First-principles data

compound  space group  case  functional  RMS displacement of Sb along one axis at 298 K (r2SCAN+rVV10) [Å]
Sc2Hf3GaSb3  No. 193  element: Sb  r2SCAN+rVV10, harmonic  0.071